Simulation summary

Compound & Symmetry & Case & Method & Result & experimental value \\
\hline
21R-SiC & - & +1.2% uniaxial strain along [1-100] & DFT (r2SCAN) & lowest optical phonon frequency at Γ (imaginary shown as negative) 128.4 cm^-1; ε$_∞$ (isotropic average) 6.622; mean long-wavelength refractive index 2.573 & unstrained SiC (hexagonal, P63mc): refractive index = 2.68 (single crystal, at 495.9 nm, 298 K); unstrained SiC (α): electronic permittivity = 6.7 (from n squared) \\
BaSrGa$_4$O$_8$ & Imm2 & - & DFT (r2SCAN) & largest component of the Pockels tensor 1.26 pm/V; maximum n³r 7.54 pm/V; largest n³r divided by the dielectric constant along the field 0.68 pm/V & - \\